First-principles data

- I in Mo at 600 K: r2SCAN meta-GGA Gibbs energy of GB segregation -1.698 eV, GB segregation energy at the energetically preferred site -2.300 eV, solute misfit volume 4.682 Å^3